The Li_i-V_Ge complex in α-germanium was studied in DFT-HSE06 (remark: the atom fills the vacancy), where its acceptor ionization energy (0/1−) equals 0.07 eV, its transition level ε(0/1−) measured down from the CBM equals 0.68 eV, its transition level ε(1−/2−) measured from the VBM equals 0.31 eV, its transition level ε(1−/2−) measured down from the CBM equals 0.44 eV, its transition level ε(2−/3−) measured from the VBM equals 0.46 eV and its transition level ε(2−/3−) measured down from the CBM equals 0.29 eV.
V_Ca in SnCa6O8 (Fm-3m) was studied in r²SCAN with HSE06 band edges (remark: further charges may be stable), where its transition level ε(1−/2−) measured from the VBM equals 1.79 eV and its transition level ε(1−/2−) measured down from the CBM equals 3.12 eV.
Si on Ga's site next to Te on P's site in zinc-blende GaP (F-43m) was studied in DFT-HSE06, where its transition level ε(2+/0) measured from the VBM equals 1.48 eV and its transition level ε(2+/0) measured down from the CBM equals 0.76 eV.
Within DD-RSH-CAM, In_Cd in Cd3HgTe4 (I-42m) (2b position, fractional coordinates 0, 0, 0.5) is found to have a transition level ε(1+/0) measured from the VBM of 1.47 eV and a donor ionization energy (1+/0) of 0.00 eV.
Within DFT-HSE06, the V_O-V_Ge complex in tetragonal germanium(IV) oxide (remark: v_Ge–v_O can rearrange into a lower defect) is found to have a transition level ε(1−/2−) measured from the VBM of 1.56 eV and a transition level ε(1−/2−) measured down from the CBM of 2.18 eV.
Within DFT-HSE06, Zn_Bi in VZn2BiO6 (P-1) is found to have a transition level ε(1+/0) measured from the VBM of 0.77 eV, a donor ionization energy (1+/0) of 3.28 eV, an acceptor ionization energy (0/1−) of 1.01 eV and a transition level ε(0/1−) measured down from the CBM of 3.04 eV.
V on Hf's site in Tl2HfSe3 (P21/m) was studied in r²SCAN+rVV10 with HSE06 band edges (remark: further charges may be stable), where its transition level ε(1−/2−) measured from the VBM equals 0.43 eV and its transition level ε(1−/2−) measured down from the CBM equals 0.59 eV.
Within r²SCAN+rVV10 with HSE06 band edges, interstitial La in La4N2Se3 (C2/c) (remark: further charges may be stable) is found to have a transition level ε(3+/2+) measured from the VBM of 1.88 eV, a transition level ε(3+/2+) measured down from the CBM of 0.51 eV, a transition level ε(2+/0) measured from the VBM of 2.27 eV and a transition level ε(2+/0) measured down from the CBM of 0.11 eV.